First-principles data

formula  symmetry  functional  remark  result
GaAlP2  P3m1  PBE+D3  -  unit cell volume 82.36 Å³; number of formula units Z 1; volume per atom 20.59 Å³
K2ZnGeO4  #82  r²SCAN  -  unit cell volume (Z = 2) 242.1 Å³
KGaSiSeS3  #1  r²SCAN  -  unit cell volume 189.7 Å³; number of formula units Z 1
MgAg2SnTe4  #42  PET-MAD-S 1.6+D3(BJ) (machine-learned potential)  -  unit cell volume 1055 Å³; number of formula units Z 4; volume per atom 32.98 Å³
zinc-blende gallium monoarsenide  #216  LDA  -  unit cell volume (8 atoms) 178.7 Å³
Hf4RhZn  #123  r2SCAN+SOC  -  unit cell volume 114.0 Å³; number of atoms in the cell 6
TbVO4  I41/amd  RPBE  -  unit cell volume (Z = 4) 340.6 Å³
K2GaCl5  #107  PBEsol  -  unit cell volume 459.7 Å³; number of formula units Z 2; volume per atom 28.73 Å³
hcp Mg  P63/mmc  r2SCAN, at 300 K with vibrations  -  unit cell volume (2 atoms) 46.14 Å³
WO(BO3)  C2/m  r2SCAN+U  -  unit cell volume (Z = 4) 284.4 Å³
BeSiO3  #15  r²SCAN  -  unit cell volume (Z = 8) 397.6 Å³; volume per atom 9.940 Å³
ScInGe2O7  #5  PBEsol  -  unit cell volume (22 atoms) 279.7 Å³
HfTi2Cu4Si4  Imm2  CHGNet 0.3.0 (machine-learned potential)  -  unit cell volume 308.0 Å³; number of atoms in the cell 22
Ta4MnP  P4/mcc  PBE  -  unit cell volume 192.1 Å³; number of atoms in the cell 12; volume per atom 16.01 Å³
cubic perovskite AlBiO3  #221  revPBE  -  unit cell volume (Z = 1) 55.55 Å³
Cu2RhSe4  #10  PBEsol  -  unit cell volume 129.1 Å³; number of formula units Z 1
CsCl-type FeCo  -  MACE-MPA-0 (machine-learned potential)  -  unit cell volume (Z = 1) 23.32 Å³
zirconium(IV) oxide (ZrO2)  #61  PBEsol  -  unit cell volume (24 atoms) 316.6 Å³
ethenetetracarbonitrile (C6N4)  #14  r2SCAN+D4  -  unit cell volume (Z = 2) 304.4 Å³
MnCo2Ga3  #123  r²SCAN  -  unit cell volume (6 atoms) 74.13 Å³
Ge2SiO6  #136  HSEsol  -  unit cell volume (Z = 2) 154.4 Å³
Y2SbTe  #12  r²SCAN  -  unit cell volume (Z = 2) 237.7 Å³
Nb4CrN5  #139  PBEsol  not the ground state  unit cell volume 203.7 Å³; number of formula units Z 2; volume per atom 10.19 Å³
Mg2Hg3SeTe4  #44  PBE  -  unit cell volume 678.6 Å³; number of formula units Z 2